Simulation summary

r2SCAN meta-GGA run on Mn₃FeGe₂ (Amm2) finished: conventional cell volume (12 atoms) = 166.4 Å³
r²SCAN+U run on MnInCr₂O₆ (P1) finished: conventional cell volume (Z = 1) = 105.3 Å³
DFT (PBEsol) run on Ta₈NiC₄S₈ (R3̄m) finished: conventional cell volume (hexagonal axes, Z = 3) = 924.8 Å³, volume per atom = 14.68 Å³
CHGNet 0.3.0+D3(BJ) (machine-learned potential) run on TiO2 (P63/mmc) finished: conventional cell volume (12 atoms) = 294.9 Å³, volume per atom = 24.58 Å³
r²SCAN+rVV10 run on CeBi₂O₄Se (P4/mmm) finished: conventional cell volume = 132.0 Å³, number of formula units Z = 1
PET-OMat-S (machine-learned potential) run on tetragonal SrMoO₄ finished: conventional cell volume (24 atoms) = 363.6 Å³, volume per atom = 15.15 Å³
r²SCAN+rVV10 run on CsCuAl₂Te₄ (Ama2) finished: conventional cell volume (32 atoms) = 1053 Å³, volume per atom = 32.91 Å³
r2SCAN meta-GGA run on BAl₂P₂As (Imm2) finished: conventional cell volume = 216.8 Å³, number of atoms in the cell = 12